Computed values

formula  space group  theory  result
Ni2 Pd1 Si4 Zr1  Pm, no. 6  GGA-PBEsol  unit cell volume (Z = 2) 224.2 Å³; volume per atom 14.01 Å³
Ga1 N3 Sr3  P63/m, no. 176  PBE+D3(BJ)  unit cell volume 265.7 Å³; number of atoms in the cell 14; volume per atom 18.98 Å³
Al1 Li1 S2  R-3m, no. 166  HSE  unit cell volume (hexagonal axes) 232.0 Å³; number of atoms in the cell 12
Li3 Lu2 Pt3 Sc1 Sn3  Imm2, no. 44  PET-OMAD-S (machine-learned potential)  unit cell volume 420.9 Å³; number of formula units Z 2
rock-salt TiN  Fm-3m  r²SCAN  unit cell volume 76.33 Å³; number of atoms in the cell 8
Ta2Nb2GeSi  P4mm  HSE  unit cell volume 99.64 Å³; number of formula units Z 1; volume per atom 16.61 Å³
Mo1 Nb11  Cmmm, no. 65  r2SCAN+D3(BJ)-ATM  unit cell volume 422.4 Å³; number of atoms in the cell 24; volume per atom 17.60 Å³
As1 Rb1 Zn1  P63/mmc, no. 194  DFT-LDA  unit cell volume (6 atoms) 158.4 Å³